Calculations on Pt<sub>3</sub>BaP (P4mm, #99) with PBEsol yield a conventional cell volume (Z = 1) of 94.20 Å³.